Computed values

r2SCAN+rVV10 predicts that FrCaI₃ [Pnma] has a density of 4.85 g/cm³. DFT (r2SCAN) predicts that MnPtCl₆ [Fm3̄m] has a calculated band gap of 0.6 eV. When MnS (α, Fm-3m) is measured, the ordered moment is 5 μB (for Mn, low temperature, neutron diffraction). DFT-LDA gives MnS (manganese monosulfide) [R3̄m] a largest spin moment on one atom of 4.059 μB. r2SCAN+U predicts that Na₄NiOF₄ [Pmmn] has a magnetisation of 0.00 T and a lead of parallel spins over the best other order of -31 meV per magnetic atom. r2SCAN+rVV10 with independent particles and r2SCAN+rVV10's gap, where absorption reaches 1 per μm gives BiSeBr (bismuth selenide bromide) [Pnma] (remark: by direct transitions alone, 0.40 eV above the indirect gap) a photon energy at which absorption reaches 1 per μm of 2.07 eV. hybrid DFT (HSE06) predicts that Ba₇O₂(O₂)₅ [I4mm] has a calculated band gap of 2.1 eV. DFT-LDA predicts that HfTaNb2N4 [P-6m2] has a density of states within about 0.2 eV of the Fermi level of 0.182 states/eV per atom. r2SCAN+D4 predicts that ZrH₃(BH₄) [P6₃mc] has a density of 2.77 g/cm³. AMSET (r2SCAN's bands fitted to HSE06's, with spin-orbit coupling) gives ZnGa₂P₄ [P2₁] (temperature: 300, bands: hse06, carriers: holes, doping: 19) a Seebeck coefficient with 10¹⁹ holes per cm³ at 300 K by AMSET of 353 μV/K. DFT (r2SCAN) gives a neutral oxygen vacancy (V(O)) in SrLaCu₂O₆ [R32] (O-rich) a formation energy of 0.2 eV. DFT (PBEsol) predicts that K₃Li₅S₄ [P4̄3m] has a highest zone-centre vibration of the computed cell of 334.2 cm⁻¹. DFT (r2SCAN) predicts that HfTiWMoSi₄ [Pmm2] (periodic 1/1 multilayer) has a calculated band gap of 0.0 eV.